HSE06 run on cubic Ba2HfSnO6 (100) (Fm-3m, #225), top layer Ba2O2, then HfSnO4, from the bulk band edges finished: surface ionization energy = 4.76 eV
r2SCAN run on monoclinic Sr2NdSbO6 (001) (P21/c, #14), top layer O, then 2 Sr, from the bulk band edges (remark: 4f levels left out) finished: surface ionization energy = 4.55 eV
LDA run on monoclinic ordered In0.5Al0.5P0.5Sb0.5 (010) (Cc, #9), film thickness 17.0 Å finished: surface ionization energy = 5.12 eV
r2SCAN+D3(BJ) run on trigonal Hf2TiSe6 (P-31m, #162), sheet, thickness 1 layer finished: surface ionization energy = 5.70 eV